{"formula": "CsTi3Bi5", "sg": "P6/mmm", "xc": "GGA-PBEsol", "cell volume V (Z = 1) [Å³]": 268.8, "volume per atom [Å³]": 29.87}
{"formula": "monoclinic Pd₅Cd", "sg": "C2/m", "xc": "PET-OMat-S (machine-learned potential)", "cell volume V [Å³]": 192.1, "number of atoms in the cell": 12}
{"formula": "Co2TaGa", "sg": "Fm-3m", "xc": "r²SCAN", "cell volume V [Å³]": 206.2, "number of atoms in the cell": 16}
{"formula": "orthorhombic Ag₃Zn", "sg": "Cmce", "xc": "r²SCAN", "cell volume V (Z = 8) [Å³]": 526.7}
{"formula": "orthorhombic Y₂GaAl₅", "sg": "Amm2", "xc": "r²SCAN", "cell volume V [Å³]": 312.3, "number of formula units Z": 2, "volume per atom [Å³]": 19.52}
{"formula": "orthorhombic Ti₄CN₃", "sg": "Cmmm", "xc": "GGA-PBEsol", "cell volume V (16 atoms) [Å³]": 151.0}
{"formula": "tetragonal K₃In₂Br₅", "sg": "I4/mmm", "xc": "r²SCAN+rVV10", "cell volume V (Z = 2) [Å³]": 700.0}
{"formula": "tetragonal CuAuInAlTe₄", "sg": "I4̄", "xc": "r²SCAN", "cell volume V (16 atoms) [Å³]": 482.3}
{"formula": "LiF", "sg": "P63/mmc", "xc": "r²SCAN", "cell volume V (4 atoms) [Å³]": 31.92}
{"formula": "cubic Sc₃AsTe₃", "sg": "I4₁32", "xc": "r²SCAN", "cell volume V (Z = 8) [Å³]": 1507}
{"formula": "rhombohedral MgSiN₂", "sg": "R3̄m", "xc": "GGA-PBE", "cell volume V (hexagonal axes, 12 atoms) [Å³]": 103.3, "volume per atom [Å³]": 8.612}
{"formula": "LaMg2NiIn2", "sg": "Cmcm", "xc": "r²SCAN", "cell volume V [Å³]": 551.5, "number of formula units Z": 4, "volume per atom [Å³]": 22.98}
{"formula": "tetragonal PrCrO₄", "sg": "I4₁/amd", "xc": "r²SCAN", "cell volume V (Z = 4) [Å³]": 338.9}
{"formula": "rhombohedral Pb₂Hg₂Se₃Te", "sg": "R3m", "xc": "r²SCAN", "cell volume V (hexagonal axes) [Å³]": 858.1, "number of formula units Z": 3, "volume per atom [Å³]": 35.75}
{"formula": "cubic ErPdBi", "sg": "F4̄3m", "xc": "rVV10", "cell volume V (12 atoms) [Å³]": 306.7}
{"formula": "matlockite-type SrFCl", "sg": "P4/nmm", "xc": "LDA", "cell volume V [Å³]": 110.8, "number of formula units Z": 2}
{"formula": "hexagonal MoNi₃", "sg": "P6₃/mmc", "xc": "HSEsol", "cell volume V [Å³]": 89.39, "number of formula units Z": 2}
{"formula": "cubic NbCoPb", "sg": "F4̄3m", "xc": "MACE-MPA-0 (machine-learned potential)", "cell volume V [Å³]": 226.1, "number of atoms in the cell": 12, "volume per atom [Å³]": 18.84}
{"formula": "cubic CsK₃Cl₄", "sg": "Pm3̄m", "xc": "GGA-PBE", "cell volume V [Å³]": 289.5, "number of formula units Z": 1}
{"formula": "monoclinic MgCd₅S₆", "sg": "Cm", "xc": "HSE", "cell volume V (Z = 2) [Å³]": 599.8}
{"formula": "rhombohedral CaIn₂GeO₆", "sg": "R3̄", "xc": "MACE-MPA-0 (machine-learned potential)", "cell volume V (hexagonal axes) [Å³]": 416.4, "number of atoms in the cell": 30}
{"formula": "CdO", "sg": "Fm-3m", "xc": "revPBE+D3(BJ)", "cell volume V (Z = 4) [Å³]": 106.3, "volume per atom [Å³]": 13.28}
{"formula": "MgIn2GeP4", "sg": "Pmn21", "xc": "r²SCAN", "cell volume V (16 atoms) [Å³]": 382.4}
{"formula": "cubic Zr₃GaC", "sg": "Pm3̄m", "xc": "HSE", "cell volume V (5 atoms) [Å³]": 90.15, "volume per atom [Å³]": 18.03}